Computed values

| crystal | symmetry | case | theory | zero-phonon line (ZPL) for electron capture at q = 0 [eV] | reorganization energy for electron capture by the q = 0 defect [eV] | mean phonon energy ħω for electron capture at q = 0 [meV] | lower limit of the Huang-Rhys parameter for electron capture at q = 0 | configuration-coordinate crossing-point barrier for electron capture by the 0 charge state [eV] | emission peak energy for radiative electron capture in charge state 0 [eV] |
|---|---|---|---|---|---|---|---|---|---|
| X2-Y2SiO5 | C2/c | Al on Si's site | r2SCAN with HSE06 band edges | 5.07 | 1.24 | 60 | 20.8 | 2.97 | 3.83 |